First-principles data

tetragonal Ti5GaAl2 (space group I4/mmm) by r2SCAN => DOS at E_F 0.92 per eV per atom
ramsdellite TiO2 (space group Pnma), at 300 K by r2SCAN => a-axis lattice thermal conductivity 4.3 W m-1 K-1, κ_lat (b axis) 11 W m-1 K-1, lattice thermal conductivity along the c axis 5.2 W m-1 K-1 [measured: TiO2 (phase not stated): thermal conductivity 8.3 W/(m K) (in the basal plane, 250 K); TiO2 (rutile, P42/mnm): thermal conductivity 12.9 W/(m K) (along c, 298 K)]